DFT results

1. Ca$_{2}$ScAgTe$_{4}$ in P2/m: DFT (PBEsol) unit cell volume 225.8 Å³, number of formula units Z 1
2. AlO$_{2}$ in P-1: rev-vdW-DF2 unit cell volume (6 atoms) 68.77 Å³
3. MgPt$_{3}$In$_{2}$ in P-3m1: DFT (PBEsol) unit cell volume (Z = 1) 101.0 Å³, volume per atom 16.83 Å³
4. BaUF$_{6}$ in C2: DFT (r2SCAN) unit cell volume (Z = 6) 699.4 Å³, volume per atom 14.57 Å³